Calculated properties

CsUO3 (Pm-3m) by r²SCAN+U => shortest U–O bond length 2.20 Å, shortest Cs–O bond length 3.10 Å
SrZr2Se4 (Cmcm) by r²SCAN+rVV10 => shortest Zr–Se bond length 2.66 Å, shortest Sr–Se bond length 3.06 Å
Au2RhIn (I-4m2) by DFT-r2SCAN => Au–Au nearest-neighbor distance 2.86 Å, shortest Au–In bond length 2.86 Å, shortest Au–Rh bond length 2.86 Å
BaSn5Te6 (C2/m) by r²SCAN+rVV10 => shortest Sn–Te bond length 3.10 Å, shortest Ba–Te bond length 3.37 Å
KCu2(SeO4)2(OH)2 (C2/m) by DFT-r2SCAN => shortest H–O bond length 1.00 Å, shortest Se–O bond length 1.61 Å, shortest Cu–O bond length 1.87 Å, shortest K–O bond length 2.69 Å
SrAg4Sn (F-43m) by DFT-r2SCAN => Ag–Ag nearest-neighbor distance 2.83 Å, shortest Ag–Sn bond length 3.32 Å, shortest Sr–Ag bond length 3.32 Å
Na2Li2CoTeO6 (C2) by r²SCAN+U => shortest Te–O bond length 1.94 Å, shortest Co–O bond length 2.08 Å, shortest Li–O bond length 2.09 Å, shortest Na–O bond length 2.28 Å
C12H14AgF6N6P (C2/c) by r²SCAN+rVV10 => shortest C–H bond length 1.08 Å, shortest C–N bond length 1.33 Å, shortest P–F bond length 1.61 Å, shortest Ag–N bond length 2.11 Å